First-principles data

SnGe2Se3 (No. 8) by SevenNet-0 (machine-learned potential) => unit-cell volume 313.7 Å³, number of formula units Z 2
Zr2BiKO6 (No. 38) by SevenNet-l3i5+D3(BJ) (machine-learned potential) => unit-cell volume 294.7 Å³, number of atoms in the cell 20, volume per atom 14.73 Å³